Calculated properties

formula; space group; system; method; remark; result
ScHfNO2; I212121; -; HSE06; -; theoretical band gap 3.55 eV
Sc8CoGa3; P63mc; -; r²SCAN; -; "mean Bader charge (Sc) 1.31 e; mean Bader charge (Co) -3.22 e; mean Bader charge (Ga) -2.43 e"
Sr3Cu2Sb4; C2/m; -; r2SCAN+rVV10; metallic, and in good metals electrons carry most of the heat; "bulk over shear modulus 2.18; longitudinal sound speed 3.52 km/s; transverse sound speed 1.88 km/s; mean sound speed 2.10 km/s; Debye temperature 205 K; minimum lattice thermal conductivity 0.44 W/(m K)"
CaB2C6; Fmm2; -; r2SCAN + spin-orbit coupling; -; r2SCAN gap with the coupling 0.74 eV
CuAuGa2S4; I-4; electrons; HSE06 + spin-orbit coupling; -; "highest power factor over relaxation time (300 K) 1.6 ×10¹⁰ W/(m K² s); highest power factor over relaxation time (600 K) 4.4 ×10¹⁰ W/(m K² s); highest power factor over relaxation time (900 K) 7.9 ×10¹⁰ W/(m K² s)"
4H-SiC; -; phosphorus–fluorine defect pair (P_C–F_i); HSE06; P_C–F_i(+2) is lower with its parts further apart; "metastable transition level above valence band (+2/+1) 0.96 eV; metastable transition level below conduction band (+2/+1) 2.18 eV"
PrRu2Ge2; I4/mmm; -; r²SCAN; -; "plasma frequency 4.45 eV; rms Fermi velocity 5.90 ×10⁵ m/s; resistivity times mean free path 15.4 ×10⁻¹⁶ Ω m²; lowest plasma frequency 3.63 eV; highest plasma frequency 5.74 eV; resistivity times mean free path along best axis 10.0 ×10⁻¹⁶ Ω m²"
Ba2BiVO6; Cmc21; -; r²SCAN; -; "rms displacement along one axis at 298 K (Ba) 0.119 Å; rms displacement along one axis at 298 K (Bi) 0.102 Å; rms displacement along one axis at 298 K (V) 0.106 Å; rms displacement along one axis at 298 K (O) 0.140 Å"
NaNpMo2O8; I-4; -; r²SCAN; -; formation energy -2.56 eV/atom
wurtzite AlN; P63mc; Be on Al's site next to a vacancy of Al; r²SCAN; Be_Al–v_Al can rearrange into a lower defect; "transition level above valence band (0/-1) 0.86 eV; transition level above valence band (-1/-2) 1.83 eV; transition level above valence band (-2/-3) 2.35 eV"
MgPd2Al; Fm-3m; -; r²SCAN; -; "electrons per atom (filled shells, Pd 4d) 9.5; band centre from the Fermi level (filled shells, Pd 4d) -3.65 eV; electrons per atom (filled shells, Al 3p) 2.5; band centre from the Fermi level (filled shells, Al 3p) -3.50 eV"
Ba3LaBi2O9; P-3m1; -; r²SCAN; -; "mean Bader basin volume (Ba) 25.2 Å³; mean Bader basin volume (La) 17.2 Å³; mean Bader basin volume (Bi) 13.2 Å³; mean Bader basin volume (O) 15.3 Å³"
K2SrV4O12; P4/nbm; -; r²SCAN; -; "highest phonon frequency 1030 cm-1; highest longitudinal phonon frequency at gamma 1023 cm-1; mean phonon frequency 370 cm-1; Debye temperature of the mean phonon frequency 711 K; widest phonon gap 101 cm-1; zero point energy 68.9 meV/atom"
La3Ir2Ga4; C2/m; -; r²SCAN; -; states at Fermi level with spin-orbit coupling 0.67 per eV per atom
CsNiPdF5; Imma; -; r2SCAN+U and HSE06; -; highest polar longitudinal frequency 585 cm-1
La9AlGe3S21; R3; -; r²SCAN; -; formation energy -1.92 eV/atom
Na3Ag3ZnCl8; R-3m; -; r²SCAN; -; "energy above hull 25 meV/atom; cohesive energy 2.94 eV/atom; density 3.62 g/cm³"
Sr2Ca(AsO4)2; R-3m; electrons; HSE06 + spin-orbit coupling; -; "highest power factor over relaxation time (300 K) 2.7 ×10¹⁰ W/(m K² s); highest power factor over relaxation time (600 K) 7.3 ×10¹⁰ W/(m K² s); highest power factor over relaxation time (900 K) 13 ×10¹⁰ W/(m K² s)"
Ba3MgAu3; C2/m; -; r²SCAN; -; theoretical band gap with spin-orbit coupling 0.00 eV
Zr4ON3; Cmmm; -; r²SCAN; -; "reflectance (450 nm) 72 %; reflectance (550 nm) 81 %; reflectance (633 nm) 83 %; reflectance (650 nm) 83 %"
Gd3Si2O6Cl5; C2/m; -; r²SCAN; -; "field gradient Vzz (Si) 3.84 ×10²¹ V/m²; field gradient's asymmetry (Si) 0.62"
AgHg5O6; P-1; -; r2SCAN+rVV10; -; "electron mass within layers 1.3 m_e; electron density of states mass 2.2 m_e; effective density of conduction states at 300 K 8.3e+19 per cm³; distance to the next conduction band of its spin 0.53 eV; hole mass 2.8 m_e; hole mass within layers 2.2 m_e"
stannite Cu2BeSnS4; -; -; r²SCAN; -; "quadrupole coupling size (S) 19.8 MHz; highest NQR line (S) 10.1 MHz"
SrLaMgTaO6; Pc; Co on Mg's site; r2SCAN with HSE06 band edges; further charges may be stable; "transition level above valence band (0/-1) 4.41 eV; transition level below conduction band (0/-1) 1.39 eV"
Sr2AuN; Cmcm; dilute Ni impurity; r²SCAN; it replaces Au; "heat of solution at saturation 2.29 eV; change of volume -0.5 Å³ per solute atom; solute moment 0.9 μB"
Ti6IrGa(211) slab; Pm-3; -; r²SCAN; -; work function 3.69 eV
AgGaSi2As2P2; P-4; -; r²SCAN; -; net magnetic moment 0.00 μB/atom
C12H19NO4; P21; -; r2SCAN+rVV10 shifted to the HSE06 gap; -; "onset of direct absorption at 1 per μm 5.43 eV; theoretical onset above band gap 0.00 eV; onset of direct absorption at 10 per μm 5.45 eV; direct absorption at 589 nm 0.00 per μm; efficiency of an ideal solar cell 0.5 μm thick by direct absorption 0.0 %"
film of Ca3BiN (110) on Ca2SnO4 (101); -; -; r2SCAN+rVV10; -; "work of separation 1.36 J/m²; shortest distance across 2.19 Å; interface dipole -0.44 eV"
BaLa3Al2; Pmc21; -; r²SCAN; -; "permittivity at 633 nm (ε1) -3.7; permittivity at 633 nm (ε2) 23"
Ag6CrF12; R-3; -; r²SCAN; -; "electrons per atom (filled shells, Ag 4d) 9.6; band centre from the Fermi level (filled shells, Ag 4d) -1.89 eV; electrons per atom (filled shells, Cr 3d) 3.8; band centre from the Fermi level (filled shells, Cr 3d) -2.67 eV; electrons per atom (filled shells, F 2p) 5.6; band centre from the Fermi level (filled shells, F 2p) -4.31 eV"
GeO; Pca21; fluorine substitutional on oxygen (FO); r2SCAN+rVV10 with HSE06 band edges; -; "unpaired electrons (charge +1) 0.00; unpaired electrons (charge 0) 1; unpaired electrons (charge -1) 0.00"